Tl2AgPu3O12 in C2/m by r2SCAN meta-GGA => effective density of states in the valence band at 300 K 2.2e+20 cm^-3, energy separation to the next valence band of the same spin 0.41 eV, magnitude of the VBM offset between spin channels 0.03 eV
La4Te3S in R-3m by r²SCAN+rVV10 => CIE L* 51, a* (CIELAB colour) 6, b* (CIELAB color) 10, CIE 1976 a,b chroma 11
W(PO4)F (11-1) surface in C2/c, terminated by O over P, from the bulk band edges by HSE06 hybrid DFT => surface ionization potential 9.2 eV
SrPdCuP2 in I-4m2 by r2SCAN meta-GGA => average Bader volume of Sr 16.6 Å^3, average Bader volume of Pd 18.0 Å^3, average Bader volume of Cu 13.1 Å^3, average Bader volume of P 18.9 Å^3
C8H26Al2N4 in P-1, at 6 GPa by rVV10 => CBM effective mass 1.57 mₑ
ScTi4Cu in P4/mmm by r2SCAN meta-GGA => density 4.754 g cm⁻³, mean nearest-neighbour (NN) spacing 2.763 Å, a-axis length 2.896 Å, length of lattice vector c 12.49 Å, average distance from the Ti site to its first coordination shell 2.922 Å
MgGaAlTe2Se2 in C2 by r²SCAN+rVV10 => formation energy relative to the convex hull 45 meV/atom, crystal binding energy relative to isolated atoms 3.53 eV per atom, density 4.44 g cm⁻³, E_form (SOC) -0.814 eV per atom
SrBi6O4(PO4)4 in P-1 by r²SCAN + spin-orbit coupling => spin splitting ΔEVB 0.00 meV, valence-band spin-splitting coefficient α 0.00 eV Å, spin splitting ΔCB 0.00 meV, conduction-band spin-splitting coefficient α 0.00 eV Å